DFT results

cubic Pt (111) grown on rhombohedral RbYS2 (10-14) | r2SCAN+rVV10 | minimum distance across the interface d_min 2.35 Å | interface dipole potential step ΔV 2.57 eV